DFT results

According to r²SCAN, Ta4NiGa in P4/mcc has a formation energy from the elements of -0.29 eV atom⁻¹.

According to r²SCAN, Cr4O2SeS in #6 has a maximum local spin magnetic moment μ_spin within a sphere of 3.06 μ_B.